Computed values

r2SCAN meta-GGA predicts that ZnSc6Se3S2 (C2/m, No. 12) has a unscreened plasma energy of free electrons of 3.29 eV, a least unscreened plasma energy over polarisations of 2.97 eV, a lowest plasmon of 18.28 eV, a plasmonic quality −ε1/ε2 at 633 nm of 0.24, a sunlight absorbed by an opaque piece of 51 % and a daylight through a 10 nm film of 47 %.
r2SCAN meta-GGA gives alpha-Fe6Ga5 (at 600 K) (remark: metallic, and in good metals electrons carry most of the heat; the lattice part leaves out scattering by electrons, so may be too high) a lattice thermal conductivity (a) of 1.6 W/(m K), a lattice thermal conductivity (b) of 1.3 W/(m K) and a lattice thermal conductivity (c) of 1.3 W/(m K).
r2SCAN+rVV10 gives RbLiTeCl6 (P312, No. 149) an energy above hull of 42 meV/atom, a cohesive energy of 2.86 eV/atom, a density of 2.65 g/cm³ and a formation energy with spin-orbit coupling of -1.426 eV/atom.
r2SCAN meta-GGA predicts that YNiRhGa2 (I-4m2, No. 119) has a unscreened plasma energy of free electrons of 4.81 eV, a least unscreened plasma energy over polarisations of 4.05 eV, a lowest plasmon of 14.39 eV, a plasmonic quality −ε1/ε2 at 633 nm of 0.34, a sunlight absorbed by an opaque piece of 38 % and a daylight through a 10 nm film of 31 %.